Computed values

formula & symmetry & theory & remark & result \\
\hline
RbAlThSe4 & P21/m & r2SCAN+rVV10 & - & EFG Vzz (Rb) 2.11 ×10²¹ V/m²; EFG asymmetry (Rb) 0.46; Rb NQCC (absolute value) 6.83 MHz; max. NQR freq. (Rb) 3.53 MHz; EFG Vzz (Al) -1.12 ×10²¹ V/m²; EFG asymmetry (Al) 0.61 \\
Se37Ge26Si25Ag12 glass & - & r2SCAN+rVV10 & a learned potential made the glass & density ρ 4.763 g/cm^3; modulus of elasticity 45.540 GPa; average coordination number 3.710; average bond distance 2.503 Å; energy of formation from the elements -0.035 eV atom⁻¹ \\